Calculated properties

Task: estimate the r2SCAN result for Na2UO3(TeO3) (R3).
Answer: hull distance 106 meV per atom, cohesion energy 4.90 eV/atom, D_calc 6.00 g/cm³ and E_form (SOC) -2.226 eV/atom

Q: What does r2SCAN give for a (1 1 0) slab of ZrPd5Zn4 (P4/mmm) (slab thickness = 8.5 Å) (remark: doubtful)?
A: The density of states within about 0.2 eV of the Fermi energy is 0.493 states/eV per atom.

Task: estimate the r2SCAN result for Hf3Ni7As4 (C2/m).
Answer: real part of the dielectric function at 633 nm 4.4 and imaginary part of the dielectric function at 633 nm 21

Task: estimate the r2SCAN result for Y2Ni4GeP3 (P-4m2).
Answer: reflection dip wavelength λ_dip 660 nm and reflectance at the local minimum of the reflection spectrum 44 %

Task: estimate the HSE06 result for Ca2PdO4 (Cmmm).
Answer: D_calc 4.189 g/cm³, mean nearest-neighbor separation 2.117 Å, unit cell dimension a 6.803 Å, cell parameter along the b axis 9.182 Å, c-axis length 3.181 Å and Ca–neighbour distance averaged over the 6 closest atoms 2.341 Å

Task: estimate the r2SCAN+rVV10 result for AgInHfTe3 (Cmcm).
Answer: Te 5s orbital occupancy per atom 1.8, band center ε_5s − E_VBM of occupied Te states -11.66 eV, Te 5p orbital occupancy per atom 4.5 and band center ε_5p − E_VBM of occupied Te states -3.15 eV

Q: What does r2SCAN+rVV10 give for a film of cubic NbC(100) on tetragonal NbPd3(001)?
A: The ideal work of separation is 3.19 J/m^2, the smallest cross-interface atomic separation is 2.07 Å and the contact potential is -1.12 eV.

Task: estimate the HSE06 result for a random alloy of GdTi0.25Mn0.75O3 (Pnma).
Answer: computed band gap 1.75 eV